Simulation summary

compound  theory  remark  result
TaVO5(100) [Pnma] with a BaMg2P2(10-11) [P-3m1] overlayer  r²SCAN+rVV10  -  work of separation 0.431 J/m²; shortest distance across 1.98 Å
Ac(100) [Fm-3m] with a CuAl2(101) [I4/mcm] overlayer  r²SCAN+rVV10  -  work of separation 2.25 J/m²; shortest distance across 2.93 Å; contact potential 1.93 eV
R-3c Ti2O3(01-12) on F-43m GaP(110)  r²SCAN+rVV10  this method failed a lab check: work of separation  work of separation 0.81 J/m²
AlGaN2(100) [Pmc21] [wurtzite (11-20)] with a ZnO(11-20) [P63mc] overlayer, fit 3  r²SCAN+rVV10  -  work of separation 4.29 J/m²; shortest distance across 1.83 Å; interface dipole -0.158 eV
GdGaO3(001) [Pnma] with a Si(110) [Fd-3m] overlayer  r²SCAN+rVV10  -  work of separation 2.12 J/m²; shortest distance across 1.65 Å; interface dipole 0.61 eV
P4/nmm ZrSiS(001) on Cmcm CaAg(010)  r²SCAN+rVV10  -  work of separation 1.19 J/m²; shortest distance across 2.68 Å; contact potential 2.08 eV
R-3 YI3(0001) on P-3m1 CaMg2Bi2(0001)  r²SCAN+rVV10  -  work of separation 0.236 J/m²; shortest distance across 3.17 Å; interface dipole -0.144 eV
InGaSb2(100) [P-4m2] [zincblende (110)] with an InSe(0001) [R3m] overlayer  r²SCAN+rVV10  -  work of separation 0.19 J/m²; shortest distance across 3.48 Å; interface dipole 0.07 eV